Computed values

O5 Sc2 Ti1 (Cmc21)
functional: G0W0 from r2SCAN
Nv*K* (electrons, G_0W_0): 3
minimum eigenvalue of the G0W0 electron effective mass tensor: 1.33 m_e
electron effective mass m* from one-shot GW along the axis of largest mass: 26.36 m_e
assured Fermi surface complexity factor for electrons from G0W0: 3
assured m*_DOS,e (G₀W₀): 5.88 m_e